[DFT-PBEsol] Au4Zr [I4/m, No. 87]: cell volume V (Z = 2) = 175.5 Å³
[DFT-HSE06] Al2KCsTe4 [C2, No. 5]: cell volume = 650.5 Å³, number of formula units Z = 2
[DFT-r2SCAN] Al3Li [I4/mmm, No. 139]: unit-cell volume (Z = 2) = 128.5 Å³
[DFT-PBEsol] CuY2NaS4 [Cmcm, No. 63]: conventional cell volume = 668.7 Å³, number of formula units Z = 4, volume per atom = 20.90 Å³
[DFT-HSE06] 3C-silicon carbide: cell volume V = 82.26 Å³, number of formula units Z = 4
[DFT-r2SCAN] ZnBaSi [P6_3/mmc, No. 194]: conventional cell volume (6 atoms) = 161.4 Å³
[DFT-r2SCAN] Hf2Ti4AgSb [Pm]: cell volume = 148.0 Å³, number of atoms in the cell = 8, volume per atom = 18.50 Å³
[PET-MAD-S 1.6 (machine-learned potential)] AgBa2LiSb2 [P-6m2, No. 187]: cell volume V = 190.8 Å³, number of formula units Z = 1, volume per atom = 31.80 Å³
[DFT-r2SCAN] K3ScF6 [P21/c]: unit cell volume (20 atoms) = 343.2 Å³, volume per atom = 17.16 Å³
[DFT-r2SCAN] Mo3NaSe3 [P6_3/m, No. 176]: unit cell volume (14 atoms) = 299.3 Å³
[CHGNet 0.3.0 (machine-learned potential)] chalcopyrite magnesium silicon arsenide: unit-cell volume (Z = 4) = 380.7 Å³, volume per atom = 23.79 Å³
[DFT-r2SCAN] PbFePa2O8 [I-4]: cell volume V (24 atoms) = 311.5 Å³, volume per atom = 12.98 Å³